We ran r²SCAN on rhombohedral Tm2Ir3Al [R-3m] (remark: 4f moments left out) and found that its magnetic moment is 0.00 μB per formula unit.
When CaHf(BH4)6 [Fm-3] is calculated with r2SCANh, the magnetic moment is 0.00 μB per formula unit.
We ran r2SCAN+U+rVV10 on tetragonal K3CoBr5 [I4/mcm] and found that its magnetic moment is 0.00 μB per formula unit.
When rhombohedral RbAsO3 [R-3] is calculated with r2SCAN+rVV10, the magnetic moment is 0.00 μB per formula unit.